DFT results

DFT (r2SCAN) predicts that TaIrCu4 in F-43m has a cell volume (Z = 4) of 301.2 Å³ and a volume per atom of 12.55 Å³. rev-vdW-DF2 predicts that Cu2STe in P4mm has a volume of the unit cell of 77.05 Å³ and a number of formula units Z of 1. DFT-PBEsol gives PtSrSbAs in Cm a unit-cell volume of 769.4 Å³, a number of formula units Z of 8 and a volume per atom of 24.04 Å³. MACE-MPA-0 (machine-learned potential) gives SrBa3O4 in Cmmm a volume of the conventional unit cell of 332.3 Å³ and a number of formula units Z of 2. MACE-MPA-0 (machine-learned potential) predicts that Si2CO6 in C2 has a volume of the conventional unit cell (Z = 2) of 193.0 Å³. r²SCAN+rVV10 predicts that tellurium-I has a conventional cell volume of 102.8 Å³ and a number of atoms in the cell of 3. DFT-PBEsol predicts that BAlNP in R3m has a conventional cell volume (hexagonal axes) of 137.3 Å³ and a number of formula units Z of 3. DFT (r2SCAN) gives GeSiC in I-4m2 a volume of the unit cell of 167.8 Å³ and a number of formula units Z of 4.